Simulation summary

Formula	Symmetry	Case	Method	Remark	Result
CaPd2Sn	Pmmn	-	r²SCAN	-	plasma frequency 4.87 eV; r.m.s. Fermi speed 7.14 ×10⁵ m/s; ρ_0λ product 15.7 ×10⁻¹⁶ Ω m²; ħω_p,min 3.10 eV; maximum plasma frequency 6.08 eV; best-axis ρλ 11.2 ×10⁻¹⁶ Ω m²
LaPd5Ag2 intermetallic	I4/mmm, tetragonal	-	r²SCAN	-	ρ × λ (worst axis) 24.3 ×10⁻¹⁶ Ω m²
GaAlB2N4	R3m	-	PET-OMAD-S (machine-learned potential)	-	V/N 8 A^3/atom
MgPdAl intermetallic	Pbcm, orthorhombic	-	r²SCAN	-	EFG tensor eigenvalue V_zz for Mg -1.06 ×10²¹ V/m²; (V_xx − V_yy)/V_zz at the Mg site 0.68; magnitude of e²qQ/h at the Mg site 5.09 MHz; highest-frequency Mg NQR line 1.42 MHz; EFG tensor eigenvalue V_zz for Pd 3.53 ×10²¹ V/m²; (V_xx − V_yy)/V_zz at the Pd site 0.35
ThGeSe	I4/mmm, tetragonal	-	r²SCAN	-	ρ × λ (worst axis) 273 ×10⁻¹⁶ Ω m²
Pb7SeBr12	R-3, rhombohedral	-	the Bethe-Salpeter equation (on r2SCAN's bands)	-	E_b^BSE (lowest singlet exciton) 0.218 eV; lowest bright exciton oscillator strength for optimally polarised light 1.3 per nm³; total oscillator strength per unit volume of the lowest-energy bright exciton 0.45 per nm³; energy of the first non-dark singlet exciton relative to the lowest singlet 0.000 meV; E(first bright exciton) − E(S_1) 0.000 meV
P213 RuSi(110) on F-43m ZnS(110)	-	-	r2SCAN+rVV10	-	W_sep 1.18 J/m^2; minimum atom–atom distance between film and substrate 2.12 Å; interfacial dipole shift 0.33 eV
zirconium aluminum carbide Zr10Al9C16	P6_3/mmc, hexagonal	-	PBEsol	-	modulus of rigidity 162 GPa; Young's modulus (Y) 385 GPa
Li6CoBr8	Fm-3m	-	r2SCAN+U shifted to the HSE06 gap	-	RI (long-wavelength limit) 1.83; optical dielectric constant 3.34; n at 589 nm 1.86; Abbe's number 35; energy at which direct absorption first reaches 1 per micrometre 4.22 eV; theoretical blueshift of the absorption onset from the bandgap 0.39 eV
silver chromium telluride AgCrTe2	R-3m, rhombohedral	-	LDA	doubtful: it includes the strain energy of another functional's geometry	ΔE_f 0.2 eV/atom
Ce2MnN3	Immm	double counting: following, bands: pbesol, kelvin: 600	PBEsol+DMFT at 600 K with no 4f levels on trivalent Ce	-	percentage of magnetic-ion-derived states at the poorer edge of the DMFT gap E_g, reported as 0 if E_g is zero or set by a wide band 0.00 %
Au6Cu2Zn intermetallic	Fmmm, orthorhombic	-	r²SCAN	-	B_0 149 GPa
barium samarium copper sulfide BaSmCuS3	Cmcm, orthorhombic	-	r2SCAN+SOC	-	undoped electrical conductivity over relaxation time at 900 K 0.0014 ×10¹⁸ per Ω m s
Ag4RuO5	P-1	-	r²SCAN	-	mass density 7.56 g/cm³; ΔE vs. competing phases 31 meV per atom; energy of cohesion 3.64 eV/atom; total DOS at the Fermi energy 0.24 per eV per atom
sodium cerium copper fluoride NaCeCu2F8	I422, tetragonal	-	r2SCAN+U	-	mean Bader effective charge Q_B of Na 0.92 e; mean Bader effective charge Q_B of Ce 2.44 e; mean Bader effective charge Q_B of Cu 1.36 e; mean Bader effective charge Q_B of F -0.76 e
cobalt manganese ruthenium oxide CoMnRuO6	P4_2nm, tetragonal	-	r2SCAN+U	-	DOS at E_F 0.13 per eV per atom
AcMgHgH	P4/nmm	-	r²SCAN	-	DOS at E_F 0.49 per eV per atom
BiSc5Se4	Immm	-	the Boltzmann equation for a metal (on r2SCAN's electron-phonon coupling, with PBEsol's spin-orbit correction)	-	r2SCAN electron mean free path at room temperature, including any spin-orbit correction 1.9 nm; ρ_ph(300 K) from r2SCAN with any SOC correction 87.46 μΩ cm; r2SCAN resistivity of a square wire of width 8 nm at room temperature, including any spin-orbit correction 84.1 μΩ cm; r2SCAN Drude scattering time τ of electrons at room temperature, including any SOC correction 3.1 fs; resistivity along the most resistive direction divided by that along the least resistive (r²SCAN, any spin-orbit correction included) 1.51; phonon-limited resistivity at room temperature along the most conductive direction (r2SCAN, with any spin-orbit correction) 71.38 μΩ cm
Sn2Pb3Se2Te3	R3m, rhombohedral	Cl substitutional on Se (next to 6 Pb), 25% Cl substitution	LDA	-	theoretical maximum bandgap in the neighbourhood of the Fermi energy 0.334 eV; theoretical occupied-unoccupied gap 0.000 eV
V3Ru	Immm	-	r²SCAN	-	elastic constant C44 136 GPa; elastic constant C55 74.1 GPa; elastic constant C66 84.0 GPa
KPtO6I	P312	-0.75% biaxial strain in the (11-20) plane	PBEsol	-	lowest optical-branch frequency at the BZ center (negative for an imaginary mode) 105.9 cm-1; mean electronic dielectric constant ε_∞ 4.267; mean long-wavelength refractive index 2.066
magnesium zirconium nitride MgZrN2	I4_1/amd, tetragonal	-	strained cells' levels (r2SCAN, without spin-orbit coupling)	-	hole deformation potential 2.8 eV
epsilon-FeSi-type nickel monosilicide	-	Li substitutional on Ni, 1/16 substitution	mBEEF	doubtful: it includes the strain energy of another functional's geometry	substitutional energy 1.2 eV
strontium tin arsenide Sr14Sn3As12	R3, rhombohedral	-	r2SCAN+rVV10	-	elastic constant C11 81.4 GPa; elastic constant C12 26.2 GPa; elastic constant C13 27.1 GPa; elastic constant C33 63.5 GPa; elastic constant C44 29.4 GPa; elastic constant C14 2.4 GPa
yttrium titanium telluride Y2TiTe4	C2/m, monoclinic	-	r2SCAN+rVV10 shifted to the HSE06 gap	-	refractive index for 589 nm light polarised at an angle of 43° to the b-axis 3.19; refractive index for 589 nm light polarised at an angle of 48° to the b-axis 3.37; n (λ = 589 nm, E at 19° to c) 3.24
BPH4	Pmmn	(101) surface	r2SCAN+rVV10	-	γ_surf 0.1 J/m^2
Pt3AlB	R-3c	-	r²SCAN	-	d_NN(Pt–B) 2.21 Å; d_NN(Pt–Al) 2.47 Å
Zr2Mo intermetallic	C2/m, monoclinic	-	r²SCAN	-	EFG tensor eigenvalue V_zz for Zr 1.65 ×10²¹ V/m²; (V_xx − V_yy)/V_zz at the Zr site 0.35; magnitude of e²qQ/h at the Zr site 7.03 MHz; highest-frequency Zr NQR line 2.06 MHz; EFG tensor eigenvalue V_zz for Mo 4.91 ×10²¹ V/m²; (V_xx − V_yy)/V_zz at the Mo site 0.04
zirconium boride Zr3B4	Immm, orthorhombic	-	PBEsol	-	lowest optical-branch frequency at the BZ center (negative for an imaginary mode) 190.3 cm-1
IrTe6I3	R-3c	-	r2SCAN+rVV10	-	mass-specific isochoric heat capacity at 298 K 0.182 J/(g K)
aluminum bismuth antimonide Al2BiSb	I-42d, tetragonal	Fe substitutional on Al	r2SCAN+rVV10 with HSE06 band edges	-	N_unpaired (q = 0) 5; N_unpaired (q = -1) 4
cesium thallium molybdenum bromide Cs2TlMoBr6	Fm-3m, cubic	-	r2SCAN+U+rVV10	-	ΔE to next VB (same spin) 0.19 eV